- Ba4AlNbO8 (Cmmm, orthorhombic): r2SCAN average Bader volume per Ba atom 22.9 Å3, average Bader volume per Al atom 3.5 Å3, average Bader volume per Nb atom 8.8 Å3, average Bader volume per O atom 13.8 Å3
- Ta2NbSi6 (C222, orthorhombic): r2SCAN average Bader volume per Ta atom 13.9 Å3, average Bader volume per Nb atom 13.5 Å3, average Bader volume per Si atom 14.8 Å3
- RbBaCrCl6 (P-31c, trigonal): r2SCAN+U+rVV10 average Bader volume per Rb atom 28.3 Å3, average Bader volume per Ba atom 29.0 Å3, average Bader volume per Cr atom 9.2 Å3, average Bader volume per Cl atom 33.9 Å3
- CeIrPtSi2 (P4/nmm): r2SCAN average Bader volume per Ce atom 18.8 Å3, average Bader volume per Ir atom 21.6 Å3, average Bader volume per Pt atom 23.9 Å3, average Bader volume per Si atom 11.3 Å3